- CsRbSn2O3 (space group R-3m), start: HSE06: G0W0@HSE06 least direct gap by G0W0 from HSE06 2.67 eV, excess of the least direct gap over the band gap by G0W0 from HSE06 0.00 eV
- NH4(HF)2F (space group Imm2): G0W0@HSE06 least direct gap by G0W0 from HSE06 12.85 eV, excess of the least direct gap over the band gap by G0W0 from HSE06 0.05 eV
- tetragonal Na4TeO5 (space group I4), start: HSE06: G0W0@HSE06 least direct gap by G0W0 from HSE06 5.52 eV, excess of the least direct gap over the band gap by G0W0 from HSE06 0.31 eV
- rhombohedral Sr2NH (space group R-3m): G0W0@HSE06 least direct gap by G0W0 from HSE06 3.21 eV, excess of the least direct gap over the band gap by G0W0 from HSE06 0.00 eV
- trigonal Cs2PbF6 (space group P-3m1): G0W0@HSE06 least direct gap by G0W0 from HSE06 8.04 eV, excess of the least direct gap over the band gap by G0W0 from HSE06 0.00 eV